Crystal, Symmetry, Method, Remark, Result
Ca4Mg4Fe3H22, P-43m, DFT (r2SCAN), signs depend on the cell's orientation, second-harmonic generation coefficient d14 -3.74 pm/V
Hf2TiNi4Sb4 (hafnium titanium nickel antimonide), I-42m, DFT (r2SCAN), signs depend on the cell's orientation, second-harmonic generation coefficient d14 -112 pm/V
chalcopyrite MgGeAs2, -, DFT (r2SCAN), signs depend on the cell's orientation, second-harmonic generation coefficient d14 127 pm/V
BaSr2Y6O12 (barium strontium yttrium oxide), P-6, DFT (r2SCAN), signs depend on the cell's orientation, second-harmonic generation coefficient d22 -0.18 pm/V; second-harmonic generation coefficient d11 0.17 pm/V
3R-MoSeS, R3m, DFT (r2SCAN), signs depend on the cell's orientation, second-harmonic generation coefficient d33 33.5 pm/V; second-harmonic generation coefficient d22 -1.33 pm/V; second-harmonic generation coefficient d31 -1.05 pm/V
Ag2PbGeS4, Ama2, DFT (r2SCAN), signs depend on the cell's orientation, second-harmonic generation coefficient d31 -25.7 pm/V; second-harmonic generation coefficient d32 17.4 pm/V; second-harmonic generation coefficient d33 -6.84 pm/V
Mg4SiS6, Cc, DFT (r2SCAN), signs depend on the cell's orientation, second-harmonic generation coefficient d11 -1.20 pm/V; second-harmonic generation coefficient d33 1.16 pm/V; second-harmonic generation coefficient d13 1.07 pm/V; second-harmonic generation coefficient d12 0.43 pm/V; second-harmonic generation coefficient d32 -0.35 pm/V; second-harmonic generation coefficient d31 -0.18 pm/V
RbOH, Cmc21, DFT (r2SCAN), signs depend on the cell's orientation, second-harmonic generation coefficient d33 -0.94 pm/V; second-harmonic generation coefficient d32 -0.68 pm/V; second-harmonic generation coefficient d31 -0.13 pm/V
Li4Al3Ge3O12I, P-43n, DFT (r2SCAN), signs depend on the cell's orientation, second-harmonic generation coefficient d14 0.78 pm/V
BaGa4Se7, Pc, DFT (r2SCAN), signs depend on the cell's orientation, second-harmonic generation coefficient d33 25.8 pm/V; second-harmonic generation coefficient d31 -15.2 pm/V; second-harmonic generation coefficient d11 -14.3 pm/V; second-harmonic generation coefficient d32 -13.4 pm/V; second-harmonic generation coefficient d13 7.98 pm/V; second-harmonic generation coefficient d12 2.07 pm/V
MoO3, Pc, DFT (r2SCAN), signs depend on the cell's orientation, second-harmonic generation coefficient d33 47.8 pm/V; second-harmonic generation coefficient d11 35.4 pm/V; second-harmonic generation coefficient d12 32.7 pm/V; second-harmonic generation coefficient d32 2.92 pm/V; second-harmonic generation coefficient d13 2.75 pm/V; second-harmonic generation coefficient d31 -0.69 pm/V
NaBrO3, P213, DFT (r2SCAN), signs depend on the cell's orientation, second-harmonic generation coefficient d14 0.43 pm/V
ordered Sr0.75Ca0.25SnO3, Pm, DFT (r2SCAN), signs depend on the cell's orientation, second-harmonic generation coefficient d11 0.38 pm/V; second-harmonic generation coefficient d32 -0.37 pm/V; second-harmonic generation coefficient d31 -0.21 pm/V; second-harmonic generation coefficient d33 -0.20 pm/V; second-harmonic generation coefficient d12 -0.09 pm/V; second-harmonic generation coefficient d13 -0.09 pm/V
HgCd2S3 (mercury cadmium sulfide), Cmc21, DFT (r2SCAN), signs depend on the cell's orientation, second-harmonic generation coefficient d33 -26.7 pm/V; second-harmonic generation coefficient d32 14.7 pm/V; second-harmonic generation coefficient d31 13.9 pm/V
GeSe2, Fdd2, DFT (r2SCAN), signs depend on the cell's orientation, second-harmonic generation coefficient d31 -42.9 pm/V; second-harmonic generation coefficient d32 15.6 pm/V; second-harmonic generation coefficient d33 -13.5 pm/V
BaMgO2 (barium magnesium oxide), P3121, DFT (r2SCAN), signs depend on the cell's orientation, second-harmonic generation coefficient d11 2.52 pm/V
DyAgTe2, P-421m, DFT (r2SCAN), signs depend on the cell's orientation, second-harmonic generation coefficient d14 -3.14 pm/V
BiInS3 (bismuth indium sulfide), Ama2, DFT (r2SCAN), signs depend on the cell's orientation, second-harmonic generation coefficient d33 -15.6 pm/V; second-harmonic generation coefficient d32 -4.66 pm/V; second-harmonic generation coefficient d31 -1.22 pm/V
K3Ta3O6(BO3)2, P-62m, DFT (r2SCAN), signs depend on the cell's orientation, second-harmonic generation coefficient d11 0.88 pm/V
Ca4TbO(BO3)3, Cm, DFT (r2SCAN), signs depend on the cell's orientation, second-harmonic generation coefficient d12 1.80 pm/V; second-harmonic generation coefficient d32 1.17 pm/V; second-harmonic generation coefficient d13 -0.96 pm/V; second-harmonic generation coefficient d33 -0.70 pm/V; second-harmonic generation coefficient d11 -0.59 pm/V; second-harmonic generation coefficient d31 -0.54 pm/V
ordered PbZr0.25Ti0.75O3, I4mm, DFT (r2SCAN), signs depend on the cell's orientation, second-harmonic generation coefficient d31 15.7 pm/V; second-harmonic generation coefficient d33 -0.61 pm/V